Calculated properties

## calcium palladium gold silicide Ca$_{2}$Pd$_{3}$AuSi$_{4}$ (space group P$\bar{4}$m2)
r2SCAN results
energy above hull: 1 meV/atom
cohesive energy: 4.59 eV/atom
states at Fermi level: 0.45 per eV per atom
unenhanced Sommerfeld coefficient: 10.6 mJ/(mol K²)
density: 6.64 g/cm³
formation energy with spin-orbit coupling: -0.743 eV/atom

## Ti$_{2}$Fe$_{2}$Rh$_{2}$InAl (space group P$\bar{4}$m2)
r2SCAN results
energy above hull: 101 meV/atom
cohesive energy: 4.98 eV/atom
states at Fermi level: 0.35 per eV per atom
unenhanced Sommerfeld coefficient: 6.56 mJ/(mol K²)
density: 7.97 g/cm³

## Ba-Ca-Cu compound Ba$_{3}$CaCu (space group Pm$\bar{3}$m)
r2SCAN results
energy above hull: 107 meV/atom
cohesive energy: 2.35 eV/atom
states at Fermi level: 0.76 per eV per atom
unenhanced Sommerfeld coefficient: 8.95 mJ/(mol K²)
density: 3.29 g/cm³

## magnesium palladium copper antimonide Mg$_{2}$Pd$_{4}$CuSb (space group R$\bar{3}$m)
r2SCAN results
energy above hull: 46 meV/atom
cohesive energy: 3.81 eV/atom
states at Fermi level: 0.32 per eV per atom
unenhanced Sommerfeld coefficient: 6.08 mJ/(mol K²)
density: 8.75 g/cm³
formation energy with spin-orbit coupling: -0.518 eV/atom

## Y-Al compound Y$_{5}$Al (space group P4/mmm)
r2SCAN results
energy above hull: 49 meV/atom
cohesive energy: 4.15 eV/atom
states at Fermi level: 0.76 per eV per atom
unenhanced Sommerfeld coefficient: 10.74 mJ/(mol K²)
density: 4.31 g/cm³

## strontium ruthenium palladium arsenide SrRuPdAs$_{2}$ (space group I$\bar{4}$m2)
r2SCAN results
energy above hull: 99 meV/atom
cohesive energy: 4.30 eV/atom
states at Fermi level: 0.69 per eV per atom
unenhanced Sommerfeld coefficient: 8.15 mJ/(mol K²)
density: 7.27 g/cm³

## La-Au-Ga compound LaAu$_{7}$Ga$_{5}$ (space group Imm2)
r2SCAN results
energy above hull: 93 meV/atom
cohesive energy: 3.56 eV/atom
states at Fermi level: 0.24 per eV per atom
unenhanced Sommerfeld coefficient: 7.4 mJ/(mol K²)
density: 13.05 g/cm³
formation energy with spin-orbit coupling: -0.323 eV/atom

## Hf2Fe7 (space group C2/m)
r2SCAN results
energy above hull: 32 meV/atom
cohesive energy: 5.18 eV/atom
states at Fermi level: 0.54 per eV per atom
unenhanced Sommerfeld coefficient: 11.43 mJ/(mol K²)
density: 10.07 g/cm³
formation energy with spin-orbit coupling: -0.146 eV/atom

## Sc6NiCu (space group I4/mmm)
r2SCAN results
energy above hull: 68 meV/atom
cohesive energy: 4.23 eV/atom
states at Fermi level: 0.79 per eV per atom
unenhanced Sommerfeld coefficient: 14.96 mJ/(mol K²)
density: 3.91 g/cm³

## La-Zn-In compound La$_{6}$Zn$_{2}$In (space group Immm)
r2SCAN results
energy above hull: 59 meV/atom
cohesive energy: 3.48 eV/atom
states at Fermi level: 1.15 per eV per atom
unenhanced Sommerfeld coefficient: 24.39 mJ/(mol K²)
density: 6.27 g/cm³

## calcium copper arsenide CaCu$_{6}$As$_{2}$ (space group P4/mmm)
r2SCAN results
energy above hull: 46 meV/atom
cohesive energy: 3.75 eV/atom
states at Fermi level: 0.28 per eV per atom
unenhanced Sommerfeld coefficient: 6.03 mJ/(mol K²)
density: 6.94 g/cm³

## Zr-Ni-Pt compound ZrNi$_{2}$Pt (space group P4/mmm)
r2SCAN results
energy above hull: 30 meV/atom
cohesive energy: 5.85 eV/atom
states at Fermi level: 0.31 per eV per atom
unenhanced Sommerfeld coefficient: 2.92 mJ/(mol K²)
density: 11.92 g/cm³
formation energy with spin-orbit coupling: -0.674 eV/atom

## sodium ytterbium fluoride Na$_{3}$YbF$_{7}$ (space group Cm)
r2SCAN results
energy above hull: 27 meV/atom
cohesive energy: 4.15 eV/atom
states at Fermi level: 0.19 per eV per atom
unenhanced Sommerfeld coefficient: 5.1 mJ/(mol K²)
density: 4.09 g/cm³
formation energy with spin-orbit coupling: -3.132 eV/atom

## Sr-Ir-Ga-Sn compound Sr$_{2}$Ir$_{2}$GaSn$_{3}$ (space group Cm)
r2SCAN results
energy above hull: 27 meV/atom
cohesive energy: 4.41 eV/atom
states at Fermi level: 0.47 per eV per atom
unenhanced Sommerfeld coefficient: 8.80 mJ/(mol K²)
density: 8.65 g/cm³
formation energy with spin-orbit coupling: -0.597 eV/atom

## LaY4Te5 (space group Immm)
r²SCAN+rVV10 results
energy above hull: 35 meV/atom
cohesive energy: 5.01 eV/atom
states at Fermi level: 0.59 per eV per atom
unenhanced Sommerfeld coefficient: 14.0 mJ/(mol K²)
density: 6.29 g/cm³
formation energy with spin-orbit coupling: -1.587 eV/atom

## Ti3ZnC (space group C2/m)
r2SCAN results
energy above hull: 42 meV/atom
cohesive energy: 5.16 eV/atom
states at Fermi level: 0.52 per eV per atom
unenhanced Sommerfeld coefficient: 6.15 mJ/(mol K²)
density: 5.22 g/cm³